Computed values

r2SCAN+U+rVV10 run on RbCrCl3 in #15 finished: linear pressure coefficient of Eg = -97.3 meV/GPa, calculated band gap volume deformation potential = 1.92 eV, calculated rate of change of the minimum vertical gap with the natural logarithm of volume = 1.62 eV, slope of ln(magnetic moment) vs. ln(volume) = 0.10, inverse volume compressibility = 19.7 GPa
r2SCAN+rVV10 run on Ca(NH2SO3)2·4H2O in C2/c finished: linear pressure coefficient of Eg = 136 meV/GPa, calculated band gap volume deformation potential = -4.11 eV, calculated rate of change of the minimum vertical gap with the natural logarithm of volume = -4.02 eV, inverse volume compressibility = 30.3 GPa
r2SCAN+U run on ZnCrAsO6 in #102 finished: linear pressure coefficient of Eg = 12.0 meV/GPa, calculated band gap volume deformation potential = -2.62 eV, calculated rate of change of the minimum vertical gap with the natural logarithm of volume = -4.41 eV, slope of ln(magnetic moment) vs. ln(volume) = 2.29, inverse volume compressibility = 218 GPa
r2SCAN+rVV10 run on Cs2Te5 in #63 finished: linear pressure coefficient of Eg = -115 meV/GPa, calculated band gap volume deformation potential = 2.01 eV, calculated rate of change of the minimum vertical gap with the natural logarithm of volume = 2.01 eV, inverse volume compressibility = 17.5 GPa
DFT-r2SCAN run on PtAu(SO4)2 in C2/m finished: linear pressure coefficient of Eg = -65.5 meV/GPa, calculated band gap volume deformation potential = 1.78 eV, slope of ln(magnetic moment) vs. ln(volume) = 0.12, inverse volume compressibility = 27.2 GPa
r2SCAN+U run on SrCaMnTiO6 in #28 finished: linear pressure coefficient of Eg = 24.2 meV/GPa, calculated band gap volume deformation potential = -4.52 eV, calculated rate of change of the minimum vertical gap with the natural logarithm of volume = -4.52 eV, slope of ln(magnetic moment) vs. ln(volume) = 0.49, inverse volume compressibility = 187 GPa
DFT-r2SCAN run on ordered Cd0.2Zn0.8Se in #119 finished: linear pressure coefficient of Eg = 57.8 meV/GPa, calculated band gap volume deformation potential = -3.60 eV, calculated rate of change of the minimum vertical gap with the natural logarithm of volume = -3.60 eV, inverse volume compressibility = 62.2 GPa
DFT-r2SCAN run on Ba2LaInO5 in Cmc21 finished: linear pressure coefficient of Eg = 11.9 meV/GPa, calculated band gap volume deformation potential = -0.89 eV, calculated rate of change of the minimum vertical gap with the natural logarithm of volume = -1.13 eV, inverse volume compressibility = 74.9 GPa
r2SCAN+rVV10 run on brushite CaHPO4·2H2O finished: linear pressure coefficient of Eg = 105 meV/GPa, calculated band gap volume deformation potential = -5.77 eV, calculated rate of change of the minimum vertical gap with the natural logarithm of volume = -5.99 eV, inverse volume compressibility = 55.2 GPa [lab value: bulk modulus = 55 GPa (ultrasonic)]
DFT-r2SCAN run on NiGaCr4Se8 in F-43m finished: linear pressure coefficient of Eg = 5.4 meV/GPa, calculated band gap volume deformation potential = -0.41 eV, calculated rate of change of the minimum vertical gap with the natural logarithm of volume = -0.50 eV, slope of ln(magnetic moment) vs. ln(volume) = 0.58, inverse volume compressibility = 76.1 GPa
r2SCAN+rVV10 run on Rb2MnSe2 in #72 finished: linear pressure coefficient of Eg = 136 meV/GPa, calculated band gap volume deformation potential = -3.32 eV, calculated rate of change of the minimum vertical gap with the natural logarithm of volume = -3.17 eV, slope of ln(magnetic moment) vs. ln(volume) = 0.12, inverse volume compressibility = 24.4 GPa
r2SCAN+U run on Co2As2O5 in #2 finished: linear pressure coefficient of Eg = 12.2 meV/GPa, calculated band gap volume deformation potential = -0.51 eV, calculated rate of change of the minimum vertical gap with the natural logarithm of volume = -0.50 eV, slope of ln(magnetic moment) vs. ln(volume) = 0.01, inverse volume compressibility = 41.7 GPa